Calculated properties

According to r2SCAN+rVV10, PaHIBr (R3m) has a magnetic moment per atom of 0.5 μ_B/atom.
At the DFT (r2SCAN) level, CdGaSbS (No. 25) shows a volume of 27 Å³ per atom.
According to LC-ωPBE, PbCd3S4 (Pm) has a calculated smallest direct gap of 7.181 eV.
According to r2SCAN+rVV10, Y2InP (No. 166) has an interband ε_2 averaged over 800–2500 nm of 13.
At the r2SCAN+rVV10 level, stannite-type Cu2ZnSiTe4 shows a Pugh's ratio B/G of 2.14, a speed of longitudinal sound waves of 4.09 km/s, a transverse acoustic velocity of 2.20 km/s, an average speed of sound of 2.45 km/s, a θ_Debye of 246 K and a minimum lattice thermal conductivity κ_min of 0.54 W m⁻¹ K⁻¹.
At the DFT (r2SCAN) level, a dilute Sb impurity in SmIr2Si2 (No. 139) (remark: it replaces Si) shows an E_sol at the solubility limit of 1.21 eV and a solute-induced volume change of 9.2 Å³ per solute atom.
At the PET-OMat-S (machine-learned potential) level, CsGeTaS5 (No. 2) shows a volume of 30 Å³ per atom.
According to a dielectric-dependent hybrid + spin-orbit coupling, the interface of CaGe0.25Sn0.75O3 with PbTiO3, strained to SrTiO3 (001) (remark: this method failed a lab check: barrier for electrons) has an electron barrier from CaGe0.25Sn0.75O3 into PbTiO3 of -0.592 eV.
According to r2SCAN+rVV10 with HSE06 band edges, P42/ncm AuI(001) on R-3m GeSb2Te4(0001) has a hole barrier from AuI into GeSb2Te4 of -0.544 eV and an electron barrier from GeSb2Te4 into AuI of 1.33 eV.
At the hybrid DFT (HSE06) level, Cu5PSe4Cl2 (Amm2) shows a calculated VBM–CBM gap of 1.8 eV.
At the DFT (PBEsol) level, NpPt (No. 63) shows a longest Pt bond length in the first coordination shell of 3.066 Å.
At the DFT (r2SCAN) level, HfZnIn (P63/mmc) shows a volume of 19 Å³ per atom.
According to strained cells' stresses (r2SCAN+rVV10), NaAgIn2Se4 (No. 13) has an input longitudinal modulus for the AMSET calculation of 95 GPa.
According to PBEsol+DMFT, Ir2Ru (Immm) has a largest persistent d-electron local moment in the paramagnet of 0.082 Bohr magnetons, a max. instantaneous d moment of 1.569 Bohr magnetons and a quasiparticle mass enhancement of 1.075.
According to r2SCAN+rVV10, Pt3Au3Te8 (No. 166) has a 5d-projected electron count per Pt site in the occupied bands of 8.7, a Pt 5d-band center vs. E_F (occupied states) of -4.28 eV, a 5d-projected electron count per Au site in the occupied bands of 9.5, an Au 5d-band center vs. E_F (occupied states) of -4.83 eV, a 5s-projected electron count per Te site in the occupied bands of 1.9 and a Te 5s-band center vs. E_F (occupied states) of -12.13 eV.
According to DFT (PBEsol), yttrium dodecaboride (No. 225) has a formation energy per atom of -0.3 eV/atom.
According to hybrid DFT (HSE06), C13H13BrO3S (P-1) has a calculated VBM–CBM gap of 4.4 eV.
According to r2SCAN+rVV10 shifted to the HSE06 gap, C13H8N2O5 (No. 2) has an index of refraction at 39° to the a-axis for a wavelength of 589 nm of 1.60, a RI at 589 nm (vibration direction 32° from b) of 2.02 and a refractive index at 589 nm at 46° to the c axis of 2.10.
According to r2SCAN+U, YWO4 (C2) has an average on-site harmonic force constant for yttrium of 211 N/m, an average on-site harmonic force constant for tungsten of 579 N/m and an average on-site harmonic force constant for oxygen of 223 N/m.
At the DFT (r2SCAN) level, SrIn2Ga (No. 129) shows a formation energy per atom of -0.4 eV/atom.
According to DFT (r2SCAN), HfW2Fe9 (No. 166) has a density of states at the Fermi energy of 0.57 per eV per atom.
According to DFT (r2SCAN), titanium nitride has a ρ(300 K) of 16 μΩ-cm. In experiments on it, the resistivity is 25 μΩ cm (bulk).
At the DFT (PBEsol) level, Co2Ir (No. 140) shows a DOS within ~0.2 eV of E_F of 1.431 states/eV per atom, a spin polarisation of the electronic states near the Fermi level of -36.13 % and a highest spin magnetic moment among all atomic sites of 1.617 Bohr magnetons.
According to DFT (PBEsol), a Hg substitutional on Al in Al2BiSbO8 (No. 65) (1 in 4) (remark: doubtful) has a cell spin magnetic moment of 0.024 Bohr magnetons and a highest spin magnetic moment among all atomic sites of 0.005 Bohr magnetons.